First-principles data

BaAu3Zn2 in Cmcm | r²SCAN | bulk modulus 71 GPa
monoclinic Co3AlNi4 in P2/m, no. 10 | PET-OMat-S (machine-learned potential) | wavenumber of the lowest-lying optical phonon at the Brillouin zone centre (negative if imaginary) 140.8 cm-1
C10H14O3Se in P-1 | r2SCAN+SOC | valence-band spin splitting 0.00 meV | VB spin-splitting coefficient α 0.00 eV Å | conduction band spin-splitting energy 0.00 meV | CB spin-splitting coefficient α 0.00 eV Å
YZr3MoTc7 in P3m1 | r²SCAN | volume per atom 17.5 Å^3/atom
monoclinic NaAsS2 in Cc, no. 9, neutral antisite As on the Na sublattice, calculated in a cell of 32 atoms | r²SCAN | average outward displacement of the defect's nearest neighbors -0.090 Å | maximum host-atom displacement 1.225 Å
tetragonal Mo2IrSi3 in P4/mmm, no. 123 | PET-OMat-S (machine-learned potential) | bulk modulus 215 GPa
KEu2I5 in P21/c | r2SCAN+rVV10 | main component Vzz of the EFG tensor at K -0.77 ×10²¹ V/m² | K quadrupolar asymmetry parameter ηQ 0.92 | K NQCC (absolute value) 1.12 MHz | max. NQR freq. (K) 0.634 MHz
tetragonal Sc3Rh2Pt in P4/mmm, no. 123 | SOGGA11 | volume per atom 17.5 Å^3/atom
orthorhombic Sr3In2P4 in Pnnm, no. 58, antisite In on the P sublattice, Wyckoff position 4g (0.25, 0.83, 0), chemical potential limit giving the lowest defect formation energy | r2SCAN+rVV10 with HSE06 band edges | formation energy E_f of the defect with charge +4 for a Fermi level at the top of the valence band 1.51 eV | formation energy E_f of the defect with charge +3 for a Fermi level at the top of the valence band 1.49 eV | formation energy E_f of the defect with charge +2 for a Fermi level at the top of the valence band 1.46 eV | formation energy E_f of the defect with charge +1 for a Fermi level at the top of the valence band 1.47 eV | formation energy E_f of the defect with charge 0 for a Fermi level at the top of the valence band 1.87 eV | formation energy E_f of the defect with charge -1 for a Fermi level at the top of the valence band 2.60 eV
monoclinic La2NiSnO6 in P21/c, no. 14 | r2SCAN+U | rms displacement u_rms of La along [100] at T = 298 K 0.072 Å | r.m.s. amplitude of vibration of lanthanum parallel to the b axis at 298 K 0.074 Å | root mean square atomic displacement (La, ∥ c, 298 K) 0.072 Å | rms displacement u_rms of Ni along [100] at T = 298 K 0.066 Å | r.m.s. amplitude of vibration of nickel parallel to the b axis at 298 K 0.067 Å | root mean square atomic displacement (Ni, ∥ c, 298 K) 0.065 Å
Tl3UNp2Te6 in C2/m | r2SCAN+rVV10 | ΔE_hull 0.0 meV per atom | atomisation energy per atom 4.12 eV/atom | crystal density 8.10 g/cm3 | E_form (SOC) -0.851 eV/atom
monoclinic BaCoTeO5 in C2/c, no. 15 | r2SCAN+U (remark: has imaginary modes; without LO-TO splitting) | highest-frequency Γ mode without LO–TO splitting 773 cm-1